Calculated properties

r2SCAN predicts that K₃TmV₂O₈ (P3̄m1) has an electrons per atom (filled shells, O 2p) of 4.9 and a band centre from the valence band top (filled shells, O 2p) of -1.71 eV. r2SCAN + SOC gives K₂NaPaBr₈ (P2/m) a valence spin splitting of 0.00 meV, a valence spin splitting coefficient α of 0.00 eV Å, a conduction spin splitting of 0.00 meV and a conduction spin splitting coefficient α of 0.00 eV Å. AFQMC on the volume (against r2SCAN+rVV10) predicts that Li₂C₂O₄·8H₂O (P1̄) has a correction by AFQMC to the volume of 4.5 %. PBEsol+DMFT at 600 K with a fixed double counting, paramagnetic gives Co4H (Pm-3m) (double counting: fixed, kelvin: 600) a paramagnet's gap by DMFT of 0.0 eV, a mass enhancement by DMFT of 2.10, an electronic heat capacity coefficient γ by DMFT, per formula unit of 59.7 mJ/(mol K²), a paramagnet's largest lasting local moment along one axis by DMFT of 0.90 μB and a largest instantaneous local moment along one axis by DMFT of 1.67 μB. r2SCAN+U gives AgNiPdO₄ (Imma) an electrons per atom (filled shells, Ag 4d) of 9.6, a band centre from the Fermi level (filled shells, Ag 4d) of -2.48 eV, an electrons per atom (filled shells, Ni 3d) of 8.1, a band centre from the Fermi level (filled shells, Ni 3d) of -3.52 eV, an electrons per atom (filled shells, Pd 4d) of 7.9 and a band centre from the Fermi level (filled shells, Pd 4d) of -4.14 eV. r2SCAN gives a Fe₂Al(101̄0) slab (P3̄m1) (top layer half a plane of Al, then Fe) a surface energy of 2.51 J/m². HSE06 + SOC predicts that ZnSnSbAs (R3m) has a undoped Seebeck coefficient (a, 300 K) of 134 μV/K, a undoped Seebeck coefficient (a, 600 K) of 3 μV/K, a undoped Seebeck coefficient (a, 900 K) of -24 μV/K, a undoped Seebeck coefficient (c, 300 K) of -478 μV/K, a undoped Seebeck coefficient (c, 600 K) of -314 μV/K and a undoped Seebeck coefficient (c, 900 K) of -252 μV/K. r2SCAN predicts that Al₂SnO(BO₃)₂ (R32) has a hole mass (in the ab plane) of 8.4 m_e and a hole mass (along c) of 5.0 m_e. optB88-vdW gives Te at the S position (Te_S) (site 4 of 4) in a sheet of Hf₃TiS₄Se₄ (1 in 12) a calculated widest gap near the Fermi level of 0.421 eV and a calculated gap between filled and empty levels of 0.421 eV. r2SCAN + SOC gives electrons in In2Ge2O7 (Fd-3m) a highest power factor over relaxation time (300 K) of 1.9 ×10¹⁰ W/(m K² s), a highest power factor over relaxation time (600 K) of 5.3 ×10¹⁰ W/(m K² s) and a highest power factor over relaxation time (900 K) of 9.6 ×10¹⁰ W/(m K² s). r2SCAN gives Mg₅Pt₄Cu (P4/mmm) an elastic constant (C11) of 203 GPa, an elastic constant (C12) of 69.1 GPa, an elastic constant (C13) of 103 GPa, an elastic constant (C33) of 135 GPa, an elastic constant (C44) of 84.7 GPa and an elastic constant (C66) of 65.6 GPa. r2SCAN predicts that AgPbSbS3 (P21/c) has a field gradient Vzz (Ag) of -9.74 ×10²¹ V/m², a field gradient's asymmetry (Ag) of 0.66, a field gradient Vzz (Pb) of -10.1 ×10²¹ V/m², a field gradient's asymmetry (Pb) of 0.84, a field gradient Vzz (Sb) of -25.7 ×10²¹ V/m² and a field gradient's asymmetry (Sb) of 0.31.